tetragonal diiron boride | MACE-MPA-0 (machine-learned potential) | cell volume V: 108.3 Å³ | number of atoms in the cell: 12 | volume per atom: 9.024 Å³
RuFe2Pd intermetallic (P4/mmm, No. 123) | DFT (PBEsol) (remark: doubtful) | cell volume V: 51.87 Å³ | number of atoms in the cell: 4
Ge3Ni2Pd2Si (Pm, No. 6) | DFT (PBEsol) | cell volume V: 114.4 Å³ | number of formula units Z: 1
hcp Sc (P63/mmc) | DFT (PBE) | cell volume V (2 atoms): 49.12 Å³ | volume per atom: 24.56 Å³
rock-salt SnSe (Fm-3m) | rev-vdW-DF2 | cell volume V (8 atoms): 226.8 Å³ | volume per atom: 28.36 Å³
mercury indium sulfide (HgInS) (C2/m, No. 12) | r2SCAN+rVV10 | cell volume V (Z = 4): 332.0 Å³ | volume per atom: 27.67 Å³
Ag2LiGaF6 (Fm-3m) | rev-vdW-DF2 | cell volume V (40 atoms): 480.7 Å³
Hg3S2Se4Zn3 (Fdd2, No. 43) | r2SCAN+rVV10 | cell volume V: 2333 Å³ | number of atoms in the cell: 96 | volume per atom: 24.30 Å³
LaBiO2I2 (P4mm) | PBE+D3(BJ) | cell volume V (Z = 1): 150.5 Å³ | volume per atom: 25.08 Å³
MgCdZn2 intermetallic (I4/mmm, No. 139) | hybrid DFT (HSE06) | cell volume V: 146.9 Å³ | number of atoms in the cell: 8
cubic aluminum arsenide | GFN1-xTB (tight binding) | cell volume V (8 atoms): 173.7 Å³
LiTaMoO6 (P31c) | DFT (r2SCAN) | cell volume V (18 atoms): 195.8 Å³
CoPt5 (C2/m) | DFT (r2SCAN) | cell volume V (12 atoms): 177.6 Å³
lead tin arsenide (PbSnAs2) (I-42d, No. 122) | DFT (PBEsol) | cell volume V: 452.0 Å³ | number of atoms in the cell: 16
ScHf3Te8 (R-3m) | r2SCAN+rVV10 | cell volume V (hexagonal axes, 36 atoms): 1132 Å³ | volume per atom: 31.45 Å³
Nb6MoPd intermetallic (Cmmm, No. 65) | DFT (PBEsol) | cell volume V: 269.1 Å³ | number of formula units Z: 2 | volume per atom: 16.82 Å³
palladium selenide (Pd33Se4) (R3, No. 146) | r2SCAN+rVV10 | cell volume V (hexagonal axes, 111 atoms): 1669 Å³
SrPbMo2O8 (I-4) | PET-OMAD-S (machine-learned potential) | cell volume V (24 atoms): 349.1 Å³
HfPt2Se3Te3 (Cm, No. 8) | r2SCAN+D3(BJ) | cell volume V (Z = 2): 456.5 Å³ | volume per atom: 25.36 Å³
yttrium cobalt rhodium germanide (Y2Co2RhGe) (C2/m, No. 12) | DFT (r2SCAN) | cell volume V (Z = 2): 194.8 Å³ | volume per atom: 16.24 Å³
potassium monoxide (K2O) (Pnma, No. 62) | DFT (r2SCAN) | cell volume V: 237.1 Å³ | number of atoms in the cell: 12
BaCu2GeSe4 (P3_121, No. 152) | r2SCAN+rVV10 | cell volume V: 589.9 Å³ | number of formula units Z: 3
Ni2CuAl2 intermetallic (P3m1, No. 156) | DFT (PBEsol) | cell volume V (Z = 1): 64.99 Å³
B7N6P (R3m, No. 160) | GFN1-xTB (tight binding) | cell volume V (hexagonal axes): 280.1 Å³ | number of atoms in the cell: 42
Co2Ni2Ir5 intermetallic (C2/m, No. 12) | DFT (r2SCAN) | cell volume V (Z = 2): 232.4 Å³ | volume per atom: 12.91 Å³
Ba3Zn3N4 (Pnna) | DFT (r2SCAN) | cell volume V (40 atoms): 771.2 Å³
NaLaSn2O6 (P4/mmm) | DFT (r2SCAN) | cell volume V: 132.2 Å³ | number of atoms in the cell: 10
potassium tetraiodozincate (K2ZnI4) (P2_1/m, No. 11) | DFT (PBE) | cell volume V (Z = 2): 621.3 Å³ | volume per atom: 44.38 Å³
ClGaS (P2_1/m, No. 11) | r2SCAN+D3(BJ) | cell volume V (6 atoms): 143.2 Å³ | volume per atom: 23.87 Å³
WSTe (P-6m2) | rev-vdW-DF2 | cell volume V: 128.4 Å³ | number of formula units Z: 2 | volume per atom: 21.40 Å³
copper antimony disulfide (CuSbS2) (Pnma, No. 62) | PET-OMAD-S (machine-learned potential) | cell volume V (Z = 4): 320.4 Å³
calcium iron ruthenium germanide (CaFeRuGe2) (I-4m2, No. 119) | DFT (r2SCAN) | cell volume V (10 atoms): 174.0 Å³ | volume per atom: 17.40 Å³